compound  space group  method  remark  result
tetragonal Mg2 Pd2 Sr1  P4/nmm  DFT (r2SCAN)  -  net magnetic moment per formula unit 0.00 μB
LaFeC2  P41  DFT (r2SCAN)  -  net moment 0.00 μB/formula unit
trigonal Co1 Mn1 Pt1  P3m1  DFT (LDA)  another spin order may be lower  magnetic moment per formula unit 4.87 μB
rhombohedral Bi2 S3  R-3m  vdW-DF-cx  -  magnetic moment 0.00 μB per formula unit
Li4PdH4  P4/nmm  DFT (r2SCAN)  -  net moment per formula unit 0.00 μB
YCdAsSe  P-3  r2SCAN+rVV10  -  total magnetic moment 0.00 μB/formula unit
9R perovskite BaSiO$_{3}$  -  DFT (r2SCAN)  -  total spin moment 0.00 μB/formula unit
monoclinic Co2 Cr1 O6 V1  C2  DFT (r2SCAN)  -  magnetic moment 0.00 μB/formula unit